Task: estimate the r²SCAN+rVV10 result for BeHf6Cl12 in R-3.
Answer: volume of the unit cell (hexagonal axes) 1276 Å³, number of formula units Z 3 and volume per atom 22.39 Å³

Task: estimate the PBE+D3(BJ) result for trigonal Al4S2SeTe in P3m1, no. 156.
Answer: unit cell volume 194.2 Å³, number of formula units Z 1 and volume per atom 24.28 Å³